[r²SCAN] Cu2P (space group Fm-3m, cubic): E_above_hull = 0.0 meV atom⁻¹, cohesive energy of the solid = 3.85 eV atom⁻¹, total DOS at the Fermi energy = 0.38 per eV per atom, bare electronic specific heat coefficient γ = 2.70 mJ/(mol K²), ρ_calc = 6.50 g/cm^3 [experiment: Cu2P (phase not stated): density 6.4 g/cm³]